First-principles data

Within r2SCAN, the (112) surface of MgMnS2 (P-4m2) is found to have an E_vac − E_VBM of 5.9 eV.
A boron vacancy in monoclinic CuBSeS (Cc) was studied in r2SCAN with HSE06 band edges, where its (0/1-) defect level above the top of the valence band equals 0.30 eV, its (0/1-) defect level below the bottom of the conduction band equals 2.07 eV, its (1-/2-) defect level above the top of the valence band equals 0.68 eV, its (1-/2-) defect level below the bottom of the conduction band equals 1.69 eV, its (2-/3-) defect level above the top of the valence band equals 0.89 eV and its (2-/3-) defect level below the bottom of the conduction band equals 1.48 eV.
Within r2SCAN, Ta2MoOs (Fm-3m) (on the lattice of Ta2MoFe) is found to have a compression modulus of 353 GPa.
Within r2SCAN, monoclinic SnAu6CuSr2 (C2/m) is found to have a volume per atom of 24 A^3/atom.
CaAs2P (P-1) was studied in r2SCAN+rVV10, where its crystallographic density Dx equals 4.16 g cm⁻³, its energy relative to competing phases equals 5 meV atom⁻¹ and its energy of cohesion equals 3.68 eV per atom.
Within r2SCAN, a-Co-P-Nb (18 at.% P and 8 at.% Nb, balance Co) (remark: a learned potential made the glass; this method failed its lab check) is found to have a vibrational contribution to the thermal conductivity at room temperature of 0.84 W/m·K.
tetragonal Pt12Mn3Sb (P4/mmm) was studied in r2SCAN, where its manganese 3d occupation number per atom equals 5.5, its occupied Mn 3d band center relative to the Fermi level equals -2.88 eV, its platinum 5d occupation number per atom equals 9.0, its occupied Pt 5d band center relative to the Fermi level equals -3.46 eV, its antimony 5s occupation number per atom equals 1.7 and its occupied Sb 5s band center relative to the Fermi level equals -10.16 eV.
Ba2BiTaO6 (R-3) was studied in r2SCAN shifted to the HSE06 gap+SOC, where its E_onset (direct absorption, α = 1/μm) equals 3.06 eV, its calculated energy difference ΔE (absorption onset minus band gap) equals 0.03 eV, its E_onset (direct absorption, α = 10/μm) equals 3.60 eV, its α_direct at λ = 589 nm equals 0.00 per μm and its ideal PCE at 0.5 μm absorber thickness (direct transitions only) equals 3.7 %.
tetragonal BeHg2CdTe4 (I-4) was studied in MACE-MPA-0 (machine-learned potential), where its stiffness matrix element C44 equals 22.03 GPa, its νH equals 0.324, its longitudinal acoustic velocity (polycrystalline average) equals 2.991 km s⁻¹, its S-wave velocity of the polycrystalline material equals 1.528 km s⁻¹ and its elastic-constant Debye temperature TD equals 159.0 K.
melt-quenched amorphous S-Si-Ag (24 at.% Si and 20 at.% Ag, balance S) was studied in r2SCAN+rVV10 (remark: a learned potential made the glass; its conductivities tend to be high), where its glass-limit thermal conductivity at room temperature from Cahill's formula equals 0.50 W/m·K, its Cahill-Pohl minimum thermal conductivity at high temperature equals 0.53 W/m·K, its P-wave velocity VP equals 3.67 km s⁻¹ and its S-wave velocity equals 1.89 km s⁻¹.
Within r2SCAN, tetragonal Sn6Ir4Sr (I-42m) (remark: metallic, and in good metals electrons carry most of the heat) is found to have a B/G of 2.12, a longitudinal sound velocity of 4.39 km s⁻¹, a vt of 2.36 km s⁻¹, a mean sound velocity vm of 2.64 km s⁻¹, a Debye temperature θD of 281 K and a minimum lattice contribution to the thermal conductivity of 0.65 W/m·K.
Within r2SCAN, trigonal CuAcAsH (P3m1) is found to have a mh* (ab plane) of 0.20 m_0 and an effective hole mass along the crystallographic c axis of 0.95 m_0.
Within HSE06, trigonal MgGeTeO6 (P-31c) is found to have a calculated VBM–CBM gap of 4.7 eV.
Within r2SCAN, rhombohedral Au2AgPtLa4 (R-3m) is found to have a La-5d N(EF) per eV per La atom of 1.08, a La-4f N(EF) per eV per La atom of 0.14, a Pt-5d N(EF) per eV per Pt atom of 0.20, an Ag-4d N(EF) per eV per Ag atom of 0.074 and an Au-5d N(EF) per eV per Au atom of 0.094.
ThO2 (110) covered by FeCo (110) was studied in r2SCAN+rVV10 with HSE06 band edges (remark: this method failed a lab check: a barrier's change between two metals on one substrate), where its Schottky barrier Φn equals 2.15 eV and its Schottky barrier Φp equals 3.88 eV.
The (001) facet of orthorhombic Al4La3 (Immm) was studied in r2SCAN, where its workfunction equals 2.5 eV.
N on O's site in diopside (CaMgSi2O6) (C2/c) (site 8f at 0.15 0.02 0.0) was studied in r2SCAN with HSE06 band edges, where its zero-phonon transition energy for electron capture by the q = 0 defect equals 4.79 eV, its relaxation energy for electron capture in charge state 0 equals 1.47 eV, its ⟨ħω⟩ (e⁻ capture, initial q = 0) equals 79 meV, its Huang–Rhys factor S (lower bound, electron capture, q = 0) equals 18.6 and its emission peak energy for radiative electron capture in charge state 0 equals 3.32 eV.
Within r2SCAN, cubic SnHfBa2O6 (Fm-3m) is found to have a highest nuclear quadrupole resonance frequency of oxygen of 0.975 MHz.
A nanosheet of monoclinic W2SeTe3 (P21/m) (1 layer) was studied in r2SCAN+rVV10, where its formation energy equals -0.1 eV per atom.
Within r2SCAN, a neutral oxygen vacancy in tetragonal Ta5Ru4O18 (P42/mnm) (O-rich) is found to have an E_f of 4.5 eV.
rhombohedral NiCa4O6 (R-3c) was studied in HSE06, where its lattice constant a equals 9.098 Å and its c equals 11.07 Å.
Within r2SCAN, monoclinic Pu2Cs2O7 (C2/m) is found to have an effective mass of electrons along the crystallographic b axis of 3.6 m_0.
Within HSE06+BSE, monoclinic BaTa2O6 (barium metatantalate) (C2/m) is found to have a ground-state direct-exciton binding energy of 1.031 eV and a BSE refractive index at 589 nm of 2.035.
Within r2SCAN, tetragonal NiSrS2 (P4/nmm) is found to have an electric field gradient Vzz at Sr of 3.22 ×10²¹ V/m², a quadrupole asymmetry parameter for strontium of 0.04, a modulus of the strontium nuclear quadrupole coupling e²Qq/h of 23.8 MHz, a highest nuclear quadrupole resonance frequency of strontium of 3.96 MHz, an electric field gradient Vzz at Ni of -3.83 ×10²¹ V/m² and a quadrupole asymmetry parameter for nickel of 0.08.
trigonal Al3Mn8Hf (P3m1) was studied in r2SCAN, where its mean Bader effective charge QB of Hf equals 1.27 e, its mean Bader effective charge QB of Mn equals -0.39 e and its mean Bader effective charge QB of Al equals 0.61 e.
Within r2SCAN, monoclinic MoTiAs4 (Cm) is found to have a bulk resistivity times mean free path along the axis where the product is largest of 751 ×10⁻¹⁶ Ω m².
Within r2SCAN, Heusler MnPd2Ge (Fm-3m) is found to have a formation energy of -0.4 eV per atom.
Within PBEsol, RbKCdO2 (I4mm) is found to have a calculated minimum direct energy gap of 1.652 eV.
Within r2SCAN+U, V2O(PO4) (I41/amd) is found to have a vanadium 3d occupation number per atom of 3.3, an occupied V 3d band center relative to the Fermi level of -2.20 eV, a phosphorus 3p occupation number per atom of 1.0, an occupied P 3p band center relative to the Fermi level of -8.52 eV, an oxygen 2p occupation number per atom of 5.1 and an occupied O 2p band center relative to the Fermi level of -5.88 eV.
Within r2SCAN, Ca4MnTa3N8 (R-3m) is found to have a closest Ta–N contact distance of 2.14 Å, a closest Mn–N contact distance of 2.24 Å and a closest Ca–N contact distance of 2.38 Å.
Within r2SCAN, an Y3Ba/amorphous ZrO2 stack (remark: a learned potential made the glass; this method failed a lab check: effective work function on HfO₂) is found to have an effective gate work function φm,eff of 3.540 eV.
Sn on In's site in wurtzite InSb (P63mc) (in the growth that favours it most) was studied in r2SCAN+rVV10 with HSE06 band edges, where its defect formation energy E^f for a mid-gap Fermi level equals 0.17 eV.